DFT results

| compound | symmetry | method | result |
|---|---|---|---|
| hexagonal Co3Zn intermetallic | P6_3/mmc, hexagonal | PBE | unit cell volume (8 atoms) 92.32 Å³ |
| B2 ScPt | Pm-3m, cubic | revTPSS | unit cell volume (Z = 1) 34.92 Å³ |
| α-PbO2-type GeO2 | - | rigid-ion Morse (force field) | unit cell volume 112.2 Å³; number of formula units Z 4 |
| trigonal Zr2GeO6 | P-3m1, trigonal | rigid-ion Morse (force field) | unit cell volume (Z = 1) 93.43 Å³ |